* Ge2 Y1 (P6/mmm, hexagonal): DFT-PBEsol cell volume V 62.87 Å³, number of formula units Z 1